Calculations on Li2CdMoF8 [C2/m] with r²SCAN+U yield an electron density of states mass of 14 m_e, an effective density of conduction states at 300 K of 1.3e+21 per cm³, a distance to the next conduction band of its spin of 2.39 eV, a distance to the conduction bottom of the other spin of 1.09 eV, a hole mass of 12 m_e and a hole density of states mass of 7.2 m_e. Calculations on InHCl [I4/mmm, no. 139] (at 4 GPa) with HISS yield a lowest optical phonon at the zone centre (negative if imaginary) of 35.37 cm⁻¹. With r2SCAN, we obtain for PtAgAu4 [Cmmm] a formation energy of -0.02 eV/atom. With r2SCAN, we obtain for AgMg₂GaS₄ [I4̄2m, no. 121] (remark: without LO-TO splitting) a highest zone-center phonon of 356 cm-1. With r2SCAN, we obtain for Li₁₀N₃At [P6̄m2, no. 187] a mean Bader basin volume (Li) of 3.7 Å³, a mean Bader basin volume (N) of 33.2 Å³ and a mean Bader basin volume (At) of 53.2 Å³. With PBEsol, we obtain for LiZnSBr [P3m1, no. 156] (remark: without LO-TO splitting) a highest zone-center phonon of 404 cm-1. Calculations on BaSr₂O₃ [P3̄m1, no. 164] with PET-OMat-S (machine-learned potential) yield a volume of 19.0 Å³/atom. Calculations on LaYAgGa [F-43m] with r2SCAN yield an elastic constant (C11) of 93.0 GPa, an elastic constant (C12) of 47.6 GPa and an elastic constant (C44) of 27.2 GPa.